First-principles data

Compound	Space group	Case	Theory	Remark	Result
tetragonal Y<sub>3</sub>Rh<sub>4</sub>In	P4/mmm	-	r2SCAN meta-GGA	-	bulk modulus 127 GPa
tetragonal V<sub>8</sub>Mn	I4/mmm	-	r2SCAN meta-GGA	-	nearest neighbours (V–Mn) 2.52 Å; nearest neighbours (V–V) 2.56 Å
HfZr4Cu	P4/mmm	-	DFT (PBEsol)	-	lowest optical phonon at the zone centre (negative if imaginary) 59.65 cm⁻¹; resistivity from phonons at 300 K (in the basal plane) 63.78 μΩ cm; resistivity from phonons at 300 K (along c) 106.7 μΩ cm; electron-phonon coupling constant λ 1.118; electrons' mean free path at 300 K 1.867 nm
hexagonal La<sub>5</sub>Mg<sub>3</sub>N<sub>7</sub>	P6<sub>3</sub>/mmc	-	r2SCAN meta-GGA	-	net moment 0.00 μB/atom
monoclinic Tl<sub>4</sub>U<sub>3</sub>PuO<sub>12</sub>	C2/m	-	r2SCAN+U	-	net moment 0.00 μB/atom
Y2PtAl3	R-3m	-	r2SCAN meta-GGA	-	energy of formation -0.86 eV/atom
Ir(001) coating on La<sub>2</sub>O<sub>3</sub>(0001) (A-type sesquioxide type)	-	-	r2SCAN+rVV10	-	spacing 1.95 Å
tetragonal ScMg<sub>2</sub>In	P4/mmm	-	r2SCAN meta-GGA	-	bulk modulus 56 GPa
monoclinic CuZn<sub>2</sub>F<sub>6</sub>	P2<sub>1</sub>/c	-	r2SCAN meta-GGA	-	energy above hull 43 meV/atom; cohesive energy 3.64 eV/atom; density 4.69 g/cm³
tetragonal Rb<sub>2</sub>SrCuF<sub>6</sub>	I4/mmm	-	r2SCAN meta-GGA	-	net moment 0.00 μB/atom
triclinic V<sub>4</sub>O<sub>7</sub>F<sub>5</sub>	P1	-	r2SCAN+U	-	electron mass (at 10° from c) 1.1 m_e; electron mass (at 11° from [1−10]) 2.2 m_e; electron mass (at 3° from [110]) 12 m_e
AlN(10-10) grown on Ca<sub>2</sub>ZnN<sub>2</sub>(001), lattice match 3	-	-	r2SCAN+rVV10 with HSE06 band edges	-	valence offset (film less substrate) -1.23 eV; conduction offset (film less substrate) 2.81 eV
NbSe2	R-3m	-	r2SCAN+rVV10	-	electrons per atom (filled shells, Nb 4d) 4.1; electrons per atom (filled shells, Se 4p) 4.3; band centre from the Fermi level (filled shells, Se 4p) -3.44 eV
orthorhombic ScMgZnSn	Pmmm	-	r2SCAN meta-GGA	-	absorption of a small sphere in water (400 to 700 nm) 14 μm²/μm³; absorption of a small sphere in water (700 to 1350 nm) 5.7 μm²/μm³
tetragonal HfCuIn<sub>2</sub>	P4/mmm	-	r2SCAN meta-GGA	-	states at the Fermi level 0.31 per eV per atom
LiEuBO3	C2/m	-	r2SCAN meta-GGA	-	electrons per atom (filled shells, Eu 5d) 0.9; band centre from the Fermi level (filled shells, Eu 5d) -7.02 eV; electrons per atom (filled shells, Eu 4f) 7.0; band centre from the Fermi level (filled shells, Eu 4f) -0.34 eV; electrons per atom (filled shells, B 2p) 1.1; band centre from the Fermi level (filled shells, B 2p) -8.60 eV
hexagonal ThGaAl	P-6m2	-	r2SCAN meta-GGA	-	mean Bader basin volume (Th) 25.6 Å³; mean Bader basin volume (Ga) 27.9 Å³; mean Bader basin volume (Al) 14.7 Å³
Ta<sub>2</sub>Nb<sub>5</sub>	-	(0001) slab, ~13 Å thick ({111} of the parent cubic lattice), outermost Ta replaced by Mo	HISS	-	density of states within about 0.2 eV of the Fermi level 0.978 states/eV per atom
monoclinic Ru<sub>2</sub>Nb<sub>2</sub>C<sub>3</sub>	C2/m	+2% (010) biaxial strain	optB86b-vdW	-	density of states within about 0.2 eV of the Fermi level 0.411 states/eV per atom
La3Au3SbAs2H3	R3	-	revTPSS	doubtful: it includes the strain energy of another functional's geometry	energy of formation -0.75 eV/atom
orthorhombic SrCaZnBi<sub>2</sub>	Cmc2<sub>1</sub>	conduction electrons	r2SCAN with spin–orbit coupling	The undoped crystal's own electrons and holes change the coefficient by 10 μV/K or more up to 10¹⁹ per cm³ at 300 K, up to 10²⁰ at 600 K and up to 10²⁰ at 900 K, and the second set's often at heavier doping and lower temperature too. Those values hang on the overlap, and on giving electrons and holes the same relaxation time. r2SCAN can close a real gap. HSE06 gives these bands no gap	Seebeck coefficient at 300 K (doping 1e+18 per cm³) -10 μV/K; Seebeck coefficient at 300 K (doping 1e+19 per cm³) -17 μV/K; Seebeck coefficient at 300 K (doping 1e+20 per cm³) -53 μV/K; Seebeck coefficient at 300 K (doping 1e+21 per cm³) -16 μV/K
tetragonal Ag<sub>2</sub>HgSiO<sub>4</sub>	I-4	-	r2SCAN meta-GGA	-	volume 14.5 Å³/atom
orthorhombic Zr<sub>4</sub>Ru<sub>3</sub>Rh	Pmmm	-	r2SCAN meta-GGA	-	interband ε2 (0.5 eV) 61; interband ε2 (0.75 eV) 41; interband ε2 (1 eV) 29; interband ε2 (1.25 eV) 27; interband ε2 (1.5 eV) 25; interband ε2 (2 eV) 17
orthorhombic MgIrCuZn	Pmmm	-	r2SCAN meta-GGA	-	nearest neighbours (Ir–Zn) 2.64 Å; nearest neighbours (Mg–Cu) 2.64 Å